| compound | space group | case | theory | remark | result |
|---|---|---|---|---|---|
| anti-bixbyite Mg$_3$N$_2$ (110) surface | - | terminated by Mg$_3$N over 2 N, from the bulk band edges | r2SCAN meta-GGA | - | surface EA 2.43 eV |
| Bi$_2$InSe$_4$ | R$\bar{3}$m | - | PBEsol + SOC | - | plasma frequency 3.4 eV; root-mean-square Fermi velocity 0.38 ×10⁶ m/s; total DOS at the Fermi level (both spins) 0.80 per eV per atom; electron-phonon coupling strength 2.56; transport EPC parameter 2.63; energy below which phonons contribute 50% of the transport coupling constant λ$_{tr}$ 7.3 meV |
| Th2N2Te | I4/mmm | - | r2SCAN meta-GGA | - | hole effective mass m$_h$* in the (001) plane 0.41 m0; hole effective mass along the c axis 1.0 m0 |
| MgCr$_3$(SO$_4$)$_6$ | R3 | - | r2SCAN+U | - | incompressibility 56 GPa |
| La$_2$Rh$_3$Si$_5$ | Ibam | - | r2SCAN meta-GGA | - | r.m.s. amplitude of vibration of lanthanum parallel to the a axis at 298 K 0.069 Å; r.m.s. amplitude of vibration of lanthanum parallel to the b axis at 298 K 0.068 Å; u$_{rms}$,∥c(La, 298 K) 0.072 Å; r.m.s. amplitude of vibration of rhodium parallel to the a axis at 298 K 0.071 Å; r.m.s. amplitude of vibration of rhodium parallel to the b axis at 298 K 0.069 Å; u$_{rms}$,∥c(Rh, 298 K) 0.079 Å |
| BaAg$_2$GeTe$_3$S | P1 | - | r2SCAN+rVV10 | - | elastic modulus c$_{24}$ 0.5 GPa; elastic modulus c$_{25}$ 0.8 GPa; elastic modulus c$_{26}$ -10.2 GPa; elastic modulus c$_{34}$ -0.9 GPa; elastic modulus c$_{35}$ 6.1 GPa; elastic modulus c$_{36}$ 3.5 GPa |
| CdRh$_2$Al | Fm$\bar{3}$m | - | PET-OMAD-S (machine-learned potential) | - | lowest optical phonon frequency at Γ (imaginary shown as negative) 175.0 cm⁻¹ |
| Mg$_4$ZnO$_5$ | C2/m | point defect V$_\text{O}$, Wyckoff position 4i (0.4, 0, 0.1) | r2SCAN with HSE06 band edges | further charges may be stable | PL FWHM (300 K, electron capture, initial charge +2) 0.69 eV |
| Li$_2$UTi$_2$Se$_6$ | C2/m | - | r2SCAN meta-GGA | - | transport spin polarisation 100 % |
| Hf$_3$TiSe$_8$ | C2/m | - | r2SCAN meta-GGA | - | lowest optical phonon frequency at Γ (imaginary shown as negative) 46.93 cm⁻¹ |
| Gd$_3$RuO$_7$ | Cmcm | - | r2SCAN meta-GGA | - | electron effective mass along c 2.9 m0 |
| LaRhAu | Pmma | - | r2SCAN meta-GGA | - | optical absorption per unit volume of a small spherical particle in water between 400 and 700 nm 14 μm²/μm³; optical absorption per unit volume of a small spherical particle in water between 700 and 1350 nm 5.1 μm²/μm³ |
| TlBa$_2$O$_3$Br | P4/nmm | - | HSE06 hybrid DFT | - | theoretical VBM–CBM gap 1.02 eV |
| Br3CdCl3RbSb | P1 | uniaxial ε_[100] = +1.6%, ε_⊥ = 0 | r2SCAN meta-GGA | - | lowest optical phonon frequency at Γ (imaginary shown as negative) 24.58 cm⁻¹; average high-frequency dielectric constant 3.209; static refractive index n(0) averaged over directions 1.791 |
| ScIrPtGa | Pmmm | - | r2SCAN meta-GGA | - | elastic modulus c$_{44}$ 138 GPa; elastic modulus c$_{55}$ 60.6 GPa; elastic modulus c$_{66}$ 59.3 GPa |
| MgNbB$_4$ | P6/mmm | - | PBEsol with the coupling to phonons | - | Sommerfeld constant γ 7.08 mJ/(mol K²) |
| Mo$_2$FeB$_2$ | P4/mbm | - | r2SCAN meta-GGA | - | incompressibility 288 GPa |
| Ba$_6$AsP$_3$ | R3 | hole transport | r2SCAN + SOC | The undoped crystal's own electrons and holes change the coefficient by 10 μV/K or more up to 10¹⁸ per cm³ at 900 K, and the second set's often at heavier doping and lower temperature too. Those values hang on the gap, and on giving electrons and holes the same relaxation time. r2SCAN usually makes a gap too narrow. HSE06 gives these bands a gap of 1.43 eV | maximum PF/τ at 300 K 17 ×10¹⁰ W/(m K² s); maximum PF/τ at 600 K 24 ×10¹⁰ W/(m K² s); maximum PF/τ at 900 K 27 ×10¹⁰ W/(m K² s) |
| La$_4$CoNi | P2$_1$/m | - | r2SCAN meta-GGA | metallic, and in good metals electrons carry most of the heat | ratio of bulk modulus to shear modulus 3.23; longitudinal wave velocity 2.97 km s⁻¹; transverse sound velocity 1.39 km s⁻¹; average sound velocity 1.56 km s⁻¹; Debye temperature 151 K; minimum lattice thermal conductivity 0.34 W/(m·K) |
| Ca$_4$PbBiF | Cmcm | - | r2SCAN+rVV10 | - | electron occupation of the 6p subshell per bismuth atom 4.9; occupied Bi 6p band centre relative to the VBM -2.22 eV; electron occupation of the 2p subshell per fluorine atom 5.8; occupied F 2p band centre relative to the VBM -8.33 eV |
| Y4Au3In | P4/mmm | - | r2SCAN meta-GGA | - | unscreened free-carrier plasma energy ħω_p 3.99 eV; lowest unscreened intraband plasma energy over electric-field directions 3.77 eV; lowest plasmon frequency 12.00 eV; −ε$_1$/ε$_2$ at 633 nm 0.06; solar absorptance α$_s$ (opaque) 44 %; VLT (10 nm film) 39 % |
| Ta$_2$NbO$_7$F | Cm | - | r2SCAN meta-GGA | - | density ρ 6.16 g/cm³; energy relative to competing phases 60 meV atom⁻¹; crystal binding energy relative to isolated atoms 6.92 eV per atom |
| Gd2H4Te | R-3m | - | r2SCAN meta-GGA | - | electron occupation of the 5d subshell per gadolinium atom 2.0; occupied Gd 5d band centre relative to the VBM -3.12 eV; electron occupation of the 4f subshell per gadolinium atom 7.1; occupied Gd 4f band centre relative to the VBM -4.91 eV; electron occupation of the 1s subshell per hydrogen atom 1.2; occupied H 1s band centre relative to the VBM -3.58 eV |
| Zr$_4$Zn$_3$In | P4/mmm | - | SevenNet-0 (machine-learned potential) | - | ΔH$_f$ -0.26 eV per atom |
| Sm2Rh3Zn | R-3m | - | r2SCAN meta-GGA | - | incompressibility 134 GPa |
| K$_4$La$_3$CeTe$_8$ | R$\bar{3}$m | - | r2SCAN+rVV10 shifted to the HSE06 gap | - | ordinary index n$_o$ at 589 nm (E ⊥ c) 2.52; index of refraction for c-polarized light (589 nm) 2.34 |
| CoC6N6H3 | P-31m | - | r2SCAN shifted to the HSE06 gap | - | ordinary index n$_o$ at 589 nm (E ⊥ c) 1.69; index of refraction for c-polarized light (589 nm) 1.75 |
| KNa2Zn2F7 | I4/mmm | - | r2SCAN meta-GGA | - | principal component of the electric field gradient at the potassium site 0.48 ×10²¹ V/m²; (V$_{xx}$ − V$_{yy}$)/V$_{zz}$ at the K site 0.00; magnitude of e²qQ/h at the K site 0.704 MHz; highest ν$_{NQR}$(K) 0.352 MHz; principal component of the electric field gradient at the sodium site -1.28 ×10²¹ V/m²; (V$_{xx}$ − V$_{yy}$)/V$_{zz}$ at the Na site 0.00 |
| CrPSeS$_3$ | C2/m | temp. 300 K | r2SCAN+rVV10 | - | lattice thermal conductivity κ$_L$ in the a direction 15 W/(m·K); lattice contribution to the b-axis thermal conductivity 9.4 W/(m·K); phonon thermal conductivity parallel to c 2.0 W/(m·K) |
| Ag$_2$MgInSe$_4$ | I$\bar{4}$ | - | r2SCAN+rVV10 | - | reflectance at a wavelength of 450 nm 23 %; reflectance at a wavelength of 550 nm 15 %; reflectance at a wavelength of 633 nm 13 %; reflectance at a wavelength of 650 nm 12 % |
| Ca5As3F | I4/mcm | - | r2SCAN meta-GGA | - | ⟨V$_{Bader}$⟩(Ca) 14.6 Å^3; ⟨V$_{Bader}$⟩(As) 42.4 Å^3; ⟨V$_{Bader}$⟩(F) 14.9 Å^3 |
| Tl$_2$InUI$_6$ | R3 | - | r2SCAN+U | - | principal component of the electric field gradient at the indium site 0.81 ×10²¹ V/m²; (V$_{xx}$ − V$_{yy}$)/V$_{zz}$ at the In site 0.00; magnitude of e²qQ/h at the In site 15.1 MHz; highest ν$_{NQR}$(In) 2.52 MHz |